Calculated properties

V_O in LaSb₅O₁₂ [R3̄m, No. 166] (site 18h at 0.13 0.87 0.72) was studied in hybrid DFT (HSE06) (remark: further charges may be stable), where its transition level above valence band (+2/0) equals 1.94 eV, its transition level below conduction band (+2/0) equals 2.76 eV, its transition level above valence band (0/-1) equals 3.97 eV, its transition level below conduction band (0/-1) equals 0.73 eV, its transition level above valence band (-1/-2) equals 4.60 eV and its transition level below conduction band (-1/-2) equals 0.10 eV.

Within DFT (r2SCAN), Ta4Nb3Co6 [R-3m] is found to have a mean spins with what they induce (Co) of 0.82 μB.

Fr₃K(SeO₃)₂ [P3̄m1, No. 164] was studied in DFT (r2SCAN), where its field gradient Vzz (O) equals 13.7 ×10²¹ V/m², its field gradient's asymmetry (O) equals 0.07, its quadrupole coupling size (O) equals 8.51 MHz and its highest NQR line (O) equals 2.55 MHz.

Within DFT (r2SCAN), MgMnAlS4 [Imma] is found to have a volume of 19 Å³ per atom.

Within DFT (r2SCAN), V_N⁰ in antiperovskite Mn₃SnN (N-rich) is found to have a formation energy of 2.0 eV.

AcTiO2N [P21] was studied in DFT (r2SCAN), where its calculated band gap equals 1.3 eV.

PuRhH₃ [Pm3̄m, No. 221] was studied in DFT (r2SCAN), where its magnetisation equals 1.29 T and its spin polarisation at Fermi level equals 74 %.

Within DFT (PBEsol), In₅GaAs₃PSb₂ [P1, No. 1] is found to have a volume of 29 Å³ per atom.

ZrOsSi [Pnma, No. 62] was studied in HSE06 + SOC, where its undoped carriers of each sign (300 K) equals 9.1e+18 per cm³, its undoped carriers of each sign (600 K) equals 4.3e+19 per cm³ and its undoped carriers of each sign (900 K) equals 1.4e+20 per cm³.

Sc4Ru3Cu [P4/mmm] was studied in DFT (r2SCAN), where its elastic constant (C11) equals 219 GPa, its elastic constant (C12) equals 107 GPa, its elastic constant (C13) equals 87.2 GPa, its elastic constant (C33) equals 229 GPa, its elastic constant (C44) equals 51.3 GPa and its elastic constant (C66) equals 70.1 GPa.

Co₂AlSi₂ [P3̄m1, No. 164] was studied in DFT-LDA, where its density of states within about 0.2 eV of the Fermi level equals 0.289 states/eV per atom.

Within hybrid DFT (HSE06), Ba₃CaIrO₆ [R3̄c, No. 167] is found to have a calculated band gap of 1.4 eV.

Within r2SCAN with HSE06 band edges, V_Hg in ordered Hg₀.₅Cd₀.₅O [C2/m, No. 12] (remark: The perfect crystal gains by a distortion that a defect or a carrier set off in another calculation, so it is probably unstable at 0 K, and these numbers are for the undistorted form) is found to have a zero phonon line (electron capture at charge +2) of 1.42 eV.

Within DFT (PBEsol), AgPt [P4/mmm, No. 123] is found to have a density of 16.02 g/cm³, a mean distance to the nearest neighbour of 2.746 Å, a lattice constant a of 2.746 Å, a lattice constant c of 4.165 Å and a mean distance from the Pt site to its 12 nearest neighbours of 2.814 Å.

CaCd₄O₅ [P6̄m2, No. 187] was studied in DD-r2SCANH with spin-orbit coupling, where its calculated band gap equals 1.8 eV.

Within DFT (r2SCAN), Au2Ga3 [P-3m1] is found to have an interband ε2 (3 eV) of 7.1 and an interband ε2 (5 eV) of 3.3.

Within r2SCAN+U, v_Se⁰ in vanadyl selenite [P2₁/c, No. 14] (Se-rich) is found to have a unrelaxed formation energy of 6.63 eV and a change of net moment of -4 μB.

Within DFT (r2SCAN), gadolinium gallium garnet (Gd₃Ga₅O₁₂) is found to have a mean Bader charge (Gd) of 2.20 e, a mean Bader charge (Ga) of 1.95 e and a mean Bader charge (O) of -1.36 e.

Within DFT (r2SCAN), CaCuZnGe₂ [I4̄m2, No. 119] is found to have a resistivity times mean free path along worst axis of 24.2 ×10⁻¹⁶ Ω m².

Within DFT (r2SCAN), ordered KLi₂As₀.₅P₀.₅ [Pmm2, No. 25] is found to have an energy above hull of 5 meV/atom, a cohesive energy of 2.47 eV/atom and a density of 1.96 g/cm³.

Within r2SCAN+rVV10, CaAgScTe3 [P21/m] is found to have a field gradient Vzz (Ag) of 2.34 ×10²¹ V/m², a field gradient's asymmetry (Ag) of 0.77, a field gradient Vzz (Ca) of -1.26 ×10²¹ V/m², a field gradient's asymmetry (Ca) of 0.62, a quadrupole coupling size (Ca) of 1.24 MHz and a highest NQR line (Ca) of 0.255 MHz.

Within r2SCAN+rVV10 with HSE06 band edges, monoclinic As₂Se₃(010) contacted by hexagonal NbSi₂(0001) (remark: this method failed a lab check: a barrier's change between two metals on one substrate) is found to have an electron barrier of 1.10 eV and a hole barrier of 0.86 eV.

C₂₆H₃₂N₂O₈ [P1̄, No. 2] was studied in r2SCAN+rVV10, where its elastic constant (C45) equals -1.1 GPa, its elastic constant (C46) equals 2.6 GPa and its elastic constant (C56) equals -2.2 GPa.

Within DFT-LDA, alpha-sodium antimony disulfide (001) (5.7 Å film) is found to have a surface ionization energy of 5.3 eV.

AgInTe₂O₈ [C2/m, No. 12] (-1.5% biaxial strain in the (001) plane) was studied in DFT (PBEsol), where its lowest optical phonon at the zone centre (negative if imaginary) equals 55.07 cm⁻¹.

ε-titanium monoxide was studied in hybrid DFT (HSE06), where its lowest optical phonon at the zone centre (negative if imaginary) equals 259.8 cm⁻¹.

RuPtNi4Si6 [Pmm2] was studied in DFT (PBEsol), where its bulk modulus equals 202 GPa.

SrLa₂Pt₉ [R3̄m, No. 166] was studied in DFT (r2SCAN), where its field gradient Vzz (Sr) equals 9.94 ×10²¹ V/m², its field gradient's asymmetry (Sr) equals 0.00, its quadrupole coupling size (Sr) equals 73.3 MHz, its highest NQR line (Sr) equals 12.2 MHz, its field gradient Vzz (La) equals 1.99 ×10²¹ V/m² and its field gradient's asymmetry (La) equals 0.00.

UTcS₃ [Pnma, No. 62] was studied in DFT (r2SCAN), where its site moments (U) equals 1.94 μB and its site moments (Tc) equals -0.77 μB.

Within r2SCAN+rVV10, K3As2Br6Cl3 [P-3m1] is found to have a field gradient Vzz (As) of -3.22 ×10²¹ V/m², a field gradient's asymmetry (As) of 0.00, a quadrupole coupling size (As) of 24.2 MHz, a highest NQR line (As) of 12.1 MHz, a field gradient Vzz (Br) of 40.2 ×10²¹ V/m² and a field gradient's asymmetry (Br) of 0.03.

Within r2SCAN+rVV10, Ba₃Bi₂O [Pbam, No. 55] is found to have a gap slope with pressure of 72.4 meV/GPa, a calculated gap slope with log volume of -2.33 eV, a calculated least direct gap slope with log volume of -1.86 eV and a hydrostatic bulk modulus of 32.2 GPa.

silver tungsten sulfide [I4̄2m, No. 121] was studied in r2SCAN+rVV10, where its distance to the next valence band equals 0.22 eV.